LuScMo2C4 (P-3m1) / DFT (r2SCAN) / volume of the unit cell (Z = 1) 91.92 Å³ / volume per atom 11.49 Å³
zirconium titanium silicide ZrTiSi2 (P2_1/m) / DFT (PBEsol) / cell volume V 127.9 Å³ / number of atoms in the cell 8
gallium arsenide GaAs (P6_3/mmc) / PBE+D3(BJ) / conventional cell volume (Z = 2) 75.89 Å³
lanthanum nitride LaN2 (Fm-3m) / DFT (LDA) / volume of the conventional unit cell (Z = 4) 185.6 Å³
AgInSTe (R3m) / SevenNet-l3i5 (machine-learned potential) / volume of the conventional unit cell (hexagonal axes) 287.8 Å³ / number of formula units Z 3 / volume per atom 23.98 Å³
InAl3Sb3As (R3m) / DFT (PBEsol) / volume of the conventional unit cell (hexagonal axes) 691.6 Å³ / number of atoms in the cell 24
strontium calcium manganese oxide SrCa3Mn4O12 (Pm) / PBE+U / unit cell volume (20 atoms) 221.2 Å³
platinum thorium nitride PtTh2N2 (P-3m1) / r²SCAN+D4 / unit cell volume 97.55 Å³ / number of formula units Z 1
Ba4P2FBr (P2/m) / r²SCAN+D4 / unit-cell volume (Z = 1) 270.9 Å³
intermetallic VMn2 (P-3m1) / DFT (r2SCAN) / unit cell volume (Z = 1) 41.73 Å³
CsHgFeF6 (F-43m) / r²SCAN+U / unit cell volume (36 atoms) 626.4 Å³
CuPt-ordered InAlP2 / rev-vdW-DF2 / unit cell volume (hexagonal axes) 281.4 Å³ / number of atoms in the cell 12